Computed values

[r2SCAN+rVV10] CaI2(0001) [P-3m1]/InSe(0001) [R3m] interface: work of separation (WoS) = 0.15 J m⁻², minimum atom–atom distance between film and substrate = 3.81 Å, interface dipole barrier = -0.16 eV
[r2SCAN+rVV10] MoO2(10-1) [P21/c]/AlSb(110) [F-43m] interface (remark: this method failed a lab check: work of separation): work of separation (WoS) = 1.27 J m⁻²
[r2SCAN+rVV10] Mo(110) [Im-3m]/ScPO4(100) [I41/amd] interface, coincidence cell 2 (remark: this method failed a lab check: work of separation): work of separation (WoS) = 1.09 J m⁻²
[r2SCAN+rVV10] Pm-3m SrTiO3(110) on I4mm Pb2ZrTiO6(110) [perovskite (100)]: work of separation (WoS) = 1.32 J m⁻², minimum atom–atom distance between film and substrate = 1.96 Å, interface dipole barrier = -0.70 eV
[r2SCAN+rVV10] As2Te3(100) [C2/m]/BaSb2O6(10-11) [P-31m] interface: work of separation (WoS) = 0.30 J m⁻², minimum atom–atom distance between film and substrate = 3.08 Å, interface dipole barrier = -0.68 eV
[r2SCAN+rVV10] Fd-3m Si(110) on R-3m CsICl2(01-12): work of separation (WoS) = 1.40 J m⁻², minimum atom–atom distance between film and substrate = 2.07 Å, interface dipole barrier = -1.40 eV
[r2SCAN+rVV10] BaTiO3(110) [P4mm]/MoO3(100) [Pnma] interface: work of separation (WoS) = 0.339 J m⁻², minimum atom–atom distance between film and substrate = 2.66 Å, interface dipole barrier = -0.378 eV
[r2SCAN+rVV10] Pd7Se4(100) [P21212]/Cu(100) [Fm-3m] interface, coincidence cell 3: work of separation (WoS) = 2.66 J m⁻², minimum atom–atom distance between film and substrate = 2.36 Å
[r2SCAN+rVV10] Fm-3m Cu(111) on C2/m In2Si2O7(110) (remark: this method failed a lab check: work of separation): work of separation (WoS) = 1.31 J m⁻²
[r2SCAN+rVV10] TiAl(110) [P4/mmm]/SrBi2Ta2O9(100) [Cmc21] interface (remark: this method failed a lab check: work of separation): work of separation (WoS) = 3.28 J m⁻²
[r2SCAN+rVV10] BL TaSe2 (remark: this method failed a lab check: work of separation): reversible work of separation per unit interface area = 0.358 J m⁻²
[r2SCAN+rVV10] W2C(111) [Pbcn]/Sr3SiO(010) [Pnma] interface (remark: this method failed a lab check: work of separation): work of separation (WoS) = 2.16 J m⁻²